Computed values

r²SCAN+rVV10 gives ZrVS3Te in P3m1 (remark: another spin order may be lower) a total moment μ_tot of 1.17 μB per formula unit. DFT (r2SCAN) gives CdHTeF in P63 a total moment μ_tot of 0.00 μB per formula unit. r²SCAN+rVV10 predicts that Fe7Pt in I4/mmm (remark: another spin order may be lower) has a total moment μ_tot of 19.77 μB per formula unit. r²SCAN+U gives ZnCuAsO4 in Pnma a total moment μ_tot of 0.00 μB per formula unit. rMS-RPBEl predicts that Ba2SrMnO6 (barium strontium manganese oxide) in Fm-3m (remark: another spin order may be lower) has a total moment μ_tot of 1.0 μB per formula unit. DFT (PBEsol) predicts that CrO2 (chromium(IV) oxide) in Pa-3 has a total moment μ_tot of 2.00 μB per formula unit. DFT (r2SCAN) gives Zr9In4C6 (zirconium indium carbide) in R-3m a total moment μ_tot of 0.00 μB per formula unit. r²SCAN+rVV10 predicts that intermetallic LaRh3Cu2 in P6/mmm (remark: the magnetic order is undecided) has a total moment μ_tot of 0.00 μB per formula unit. DFT (r2SCAN) gives intermetallic La3Co4Sn4 in C2/m a total moment μ_tot of 0.00 μB per formula unit. rev-vdW-DF2 predicts that LaIn2Te4 (lanthanum indium telluride) in R-3m has a total moment μ_tot of 0.00 μB per formula unit. r²SCAN+U gives MoP2O7 in P21 a total moment μ_tot of 2.0 μB per formula unit. DFT (r2SCAN) predicts that CdZn4S5 (cadmium zinc sulfide) in Imm2 has a total moment μ_tot of 0.00 μB per formula unit. DFT-LDA predicts that intermetallic Mn2FeNi3 in P4/mmm (remark: another spin order may be lower) has a total moment μ_tot of 3.64 μB per formula unit. hybrid DFT (HSE06) gives intermetallic FeIrPdGa in F-43m (remark: doubtful; another spin order may be lower) a total moment μ_tot of 4.08 μB per formula unit. DFT (PBE) gives intermetallic YAu2Al in P63/mmc a total moment μ_tot of 0.00 μB per formula unit. DFT (r2SCAN) gives B6S in R-3m a total moment μ_tot of 0.00 μB per formula unit. MS0 gives intermetallic V2Cr3Ru in R-3m (remark: another spin order may be lower) a total moment μ_tot of 1.41 μB per formula unit. MS1 predicts that D03 trimanganese silicide has a total moment μ_tot of 3.0 μB per formula unit. r²SCAN+rVV10 predicts that K3TeF in Pm-3m has a total moment μ_tot of 0.00 μB per formula unit. DFT (PBE) gives L12 PtNi3 in Pm-3m a total moment μ_tot of 2.46 μB per formula unit. AM05 predicts that intermetallic ZrCoNi6 in P4/mmm (remark: another spin order may be lower) has a total moment μ_tot of 3.49 μB per formula unit. DFT (r2SCAN) predicts that intermetallic Ni5Ga3 in Cmmm has a total moment μ_tot of 0.00 μB per formula unit. DFT-LDA predicts that LaCrH6 (lanthanum chromium hydride) in R-3m has a total moment μ_tot of 0.00 μB per formula unit. PBEsol+SOC predicts that intermetallic VTi2 in Fd-3m (remark: another spin order may be lower) has a total moment μ_tot of 1.87 μB per formula unit. r²SCAN+rVV10 gives Li2BaBi4O12 (lithium barium bismuth oxide) in C2/m a total moment μ_tot of 0.00 μB per formula unit. DFT (r2SCAN) predicts that Co2GeSb3 in Pm (remark: the magnetic order is undecided) has a total moment μ_tot of 0.02 μB per formula unit. r²SCAN+rVV10 gives intermetallic Sc2RuZn in P4/mmm a total moment μ_tot of 0.00 μB per formula unit. r²SCAN+D4 predicts that H2O2Cl4 in C2 has a total moment μ_tot of 0.00 μB per formula unit. r²SCAN+rVV10 gives Cs2LiRuI6 (cesium lithium ruthenium iodide) in P-3m1 a total moment μ_tot of 0.00 μB per formula unit. HSE06+D3 predicts that AgAlP2S6 in Pbca has a total moment μ_tot of 0.00 μB per formula unit. DFT (r2SCAN) predicts that intermetallic Rh2ZrGa in I4/mmm has a total moment μ_tot of 0.00 μB per formula unit. DFT (r2SCAN) predicts that LiPdH2 (lithium palladium hydride) in R-3m has a total moment μ_tot of 0.00 μB per formula unit.